Simulation summary

magnesium zirconium nitride Mg$_{2}$ZrN$_{2}$ in P-3m1, #164, -1% uniaxial strain along [0001]; DFT-PBEsol; lowest optical phonon at the zone centre (negative if imaginary) 175.5 cm⁻¹
intermetallic In$_{11}$Sn in P6/mmm, #191; DFT-r2SCAN; volume 26.6 Å³/atom
Cs2Mn(SO4)2·6H2O in P21/c, (10-2) surface, ending in H over H and H; r²SCAN+U; surface energy 0.21 J/m2
titanium beryllium boride Ti$_{2}$BeB$_{3}$ in P6/mmm, #191; DFT-r2SCAN; density 4.18 g/cm³; energy above competing phases 41 meV/atom; cohesive energy 6.15 eV/atom; states at Fermi level 0.23 per eV per atom
Bi$_{2}$GeS$_{4}$ in Pnma, #62; r²SCAN+rVV10 and r²SCAN; hole Frohlich coupling 1.34; hole polaron binding 38 meV; hole polaron mass 1.3 m_e; mean longitudinal polar phonon 28 meV
titanium palladium nitride Ti$_{4}$PdN$_{2}$ in Cmcm, #63; DFT-r2SCAN; permittivity at 633 nm (ε1) -1.9; permittivity at 633 nm (ε2) 19
orthorhombic AgInS$_{2}$, temperature: 600, bands: hse06, carriers: holes, doping: 19; AMSET without the carriers' screening of phonons (r²SCAN's bands fitted to HSE06's, with spin-orbit coupling); Seebeck coefficient with 10¹⁹ holes per cm³ at 600 K by AMSET 467 μV/K; peak power factor with holes at 600 K by AMSET 8.2 μW/(cm K²); peak power factor with holes at 600 K by AMSET along the best axis 10.4 μW/(cm K²); ratio of the best axis's peak power factor with holes at 600 K by AMSET to the worst axis's at that doping 1.5; peak figure of merit with holes at 600 K for an assumed lattice 0.39
Bi$_{2}$AsS$_{2}$ in C2/m, #12, H$_\text{i}$; r²SCAN+rVV10 with HSE06 band edges; transition level above valence band (+1/0) 0.67 eV; transition level below conduction band (+1/0) 0.00 eV
Sr$_{2}$SiO$_{3}$Cl$_{2}$ in I4/m, #87; DFT-r2SCAN; density 3.58 g/cm³; energy above competing phases -15 meV/atom; cohesive energy 5.55 eV/atom
LiIn(SeO4)2 in C2/m; r²SCAN shifted to the HSE06 gap; onset of direct absorption at 1 per μm 5.32 eV; computed onset above band gap 0.90 eV; onset of direct absorption at 10 per μm 5.93 eV; direct absorption at 589 nm 0.00 per μm; efficiency of an ideal solar cell 0.5 μm thick by direct absorption 0.0 %
intermetallic Sr$_{2}$Ni$_{5}$Zn$_{5}$ in Pmmm, #47; DFT-r2SCAN; plasma frequency 4.27 eV; rms Fermi velocity 5.02 ×10⁵ m/s; resistivity times mean free path 14.5 ×10⁻¹⁶ Ω m²; lowest plasma frequency 3.01 eV; highest plasma frequency 6.01 eV; resistivity times mean free path along best axis 8.21 ×10⁻¹⁶ Ω m²
vanadium chromium boride VCr$_{2}$B$_{4}$ in Immm, #71; DFT-r2SCAN; shear modulus 222 GPa; Young's modulus 502 GPa
ordered Sr$_{0.5}$Ca$_{3.5}$Mn$_{3}$TiO$_{12}$ in Amm2, #38; r²SCAN+U; volume 10.6 Å³/atom
C14 NbCo$_{2}$ in P6$_{3}$/mmc, #194; DFT-r2SCAN; log moment slope with log volume 1.51; hydrostatic bulk modulus 193 GPa
intermetallic YFe$_{6}$In$_{6}$ in Immm, #71; DFT-r2SCAN; field gradient Vzz (Y) -1.57 ×10²¹ V/m²; field gradient's asymmetry (Y) 0.44
Pt2ZrIn in P63/mmc; DFT-r2SCAN; resistivity times mean free path along worst axis 16.8 ×10⁻¹⁶ Ω m²
lithium mercury arsenide Li$_{4}$HgAs$_{2}$ in R-3m, #166; DFT-r2SCAN; mean electron mass 0.48 m_e
beta-PtO$_{2}$ in Pnnm, #58; derived from the RPA on formation and cohesion (on r²SCAN's orbitals); formation energy per O atom by the RPA -0.78 eV
Y2Pt2Ni in Immm; PET-OMat-S (machine-learned potential); lowest optical phonon at the zone centre (negative if imaginary) 51.34 cm⁻¹
cadmoindite (CdIn$_{2}$S$_{4}$); r²SCAN shifted to the HSE06 gap; direct absorption at 589 nm 0.00 per μm; efficiency of an ideal solar cell 0.5 μm thick by direct absorption 10.0 %
Na3Cd2Cl7 in I4/mmm; r²SCAN+D3(BJ); volume 26.4 Å³/atom
CuAu-I ordered In$_{0.5}$Ga$_{0.5}$As in P-4m2, #115, Zn$_\text{Ga}$-C$_\text{As}$, an ordered alloy; DFT-HSE06; binding energy (positive if they attract) (C_As(-1) + Zn_Ga(-1) → C_As–Zn_Ga(-2)) -0.40 eV
chalcopyrite CuFeS$_{2}$, at 300 K; DFT-r2SCAN; median free path (heat carriers) 220 nm; median speed (heat carriers) 2.5 km/s; median lifetime (heat carriers) 85 ps
nickel palladium sulfide Ni$_{8}$PdS$_{8}$ in Fm-3m, #225; DFT-r2SCAN; mean Bader charge (Ni) 0.52 e; mean Bader charge (Pd) 0.41 e; mean Bader charge (S) -0.57 e